[r²SCAN+rVV10] C15H13HgNOS2 in Cc: shortest H–C distance = 1.08 angstrom, shortest C–O distance = 1.24 angstrom, shortest N–C distance = 1.33 angstrom, shortest C–C distance = 1.37 angstrom, shortest C–S distance = 1.73 angstrom, shortest Hg–C distance = 2.08 angstrom
[r²SCAN+rVV10] La6AsTe3S2 in C2/m: G-modulus = 36.8 GPa, E-modulus = 93.7 GPa, Poisson coefficient = 0.27, mass per unit volume = 6.24 g cm⁻³, bulk modulus B = 68.6 GPa, universal elastic anisotropy index = 2.0
[r²SCAN with HSE06 band edges] Sr2GaNbO6 in I4/m, Ti on Nb's site: ZPL of the conduction-band-to-defect transition (initial charge state 0) = 4.06 eV, reorganization energy for electron capture by the q = 0 defect = 1.00 eV, ⟨ħω⟩ (e⁻ capture, initial q = 0) = 54 meV, lower bound on the Huang–Rhys factor S for electron capture in charge state 0 = 18.4, classical activation energy for non-radiative electron capture by a centre of charge 0 = 2.35 eV, PL peak position for radiative electron capture by the 0 charge state = 3.06 eV
[GGA-PBEsol] Pt2Ni3Co in P3m1: net spin moment = 0.71 Bohr magnetons per atom
[r²SCAN and r²SCAN+rVV10] PdSe6Br2 in P-1: wavenumber of the highest-lying longitudinal polar phonon = 274 1/cm
[r2SCAN meta-GGA] Ga2Ru2CaC in P4/mmm: mean Bader atomic volume of calcium = 13.3 Å3, mean Bader atomic volume of ruthenium = 17.0 Å3, mean Bader atomic volume of gallium = 17.6 Å3, mean Bader atomic volume of carbon = 10.3 Å3
[r2SCAN meta-GGA] MgTi5Rh6 in Immm: optical absorption per unit volume of a small spherical particle in water between 400 and 700 nm = 9.5 μm²/μm³, optical absorption per unit volume of a small spherical particle in water between 700 and 1350 nm = 7.1 μm²/μm³
[r2SCAN meta-GGA] Ga8Pt6Mg in R-3: ε1 at 633 nm = 6.2, Im(ε) at 633 nm = 14